Simulation summary

cubic MnPd6Cu (space group Fm-3m, #225) by r2SCAN meta-GGA → electric field gradient Vzz at Pd 2.45 ×10²¹ V/m², quadrupole asymmetry parameter for palladium 0.15, modulus of the palladium nuclear quadrupole coupling e²Qq/h 39.2 MHz, highest-frequency Pd NQR line 11.7 MHz, electric field gradient Vzz at Cu 0.12 ×10²¹ V/m², quadrupole asymmetry parameter for copper 0.00
Nb5Ga (space group Cmmm) by r2SCAN meta-GGA → electric field gradient Vzz at Ga -1.79 ×10²¹ V/m², quadrupole asymmetry parameter for gallium 0.87, modulus of the gallium nuclear quadrupole coupling e²Qq/h 7.42 MHz, highest-frequency Ga NQR line 4.15 MHz
monoclinic BaSr2Zn2 (space group C2/m, #12) by r2SCAN meta-GGA → electric field gradient Vzz at Zn -2.84 ×10²¹ V/m², quadrupole asymmetry parameter for zinc 0.58, modulus of the zinc nuclear quadrupole coupling e²Qq/h 8.39 MHz, highest-frequency Zn NQR line 2.38 MHz
Ba4FeTi2O10 (space group Cmce) by r²SCAN+U → electric field gradient Vzz at Fe 14.4 ×10²¹ V/m², quadrupole asymmetry parameter for iron 0.22, electric field gradient Vzz at Ti -0.30 ×10²¹ V/m², quadrupole asymmetry parameter for titanium 0.91, modulus of the titanium nuclear quadrupole coupling e²Qq/h 1.81 MHz, highest-frequency Ti NQR line 0.353 MHz
Pb2(PO4)I (space group P21/c) by r2SCAN meta-GGA → electric field gradient Vzz at P -0.97 ×10²¹ V/m², quadrupole asymmetry parameter for phosphorus 0.51, electric field gradient Vzz at I 15.6 ×10²¹ V/m², quadrupole asymmetry parameter for iodine 0.15, modulus of the iodine nuclear quadrupole coupling e²Qq/h 260 MHz, highest-frequency I NQR line 77.6 MHz
orthorhombic RhPd14Cu (space group Amm2, #38) by r2SCAN meta-GGA → electric field gradient Vzz at Rh 2.04 ×10²¹ V/m², quadrupole asymmetry parameter for rhodium 0.85, electric field gradient Vzz at Cu 1.72 ×10²¹ V/m², quadrupole asymmetry parameter for copper 0.25, modulus of the copper nuclear quadrupole coupling e²Qq/h 9.17 MHz, highest-frequency Cu NQR line 4.63 MHz
rhombohedral AuIrS2 (space group R-3m, #166) by r2SCAN meta-GGA → electric field gradient Vzz at S 2.12 ×10²¹ V/m², quadrupole asymmetry parameter for sulfur 0.00, modulus of the sulfur nuclear quadrupole coupling e²Qq/h 3.56 MHz, highest-frequency S NQR line 1.78 MHz
tetragonal Ni2AgGa2 (space group P4/mbm, #127) by r2SCAN meta-GGA → electric field gradient Vzz at Ga -6.18 ×10²¹ V/m², quadrupole asymmetry parameter for gallium 0.81, modulus of the gallium nuclear quadrupole coupling e²Qq/h 25.6 MHz, highest-frequency Ga NQR line 14.1 MHz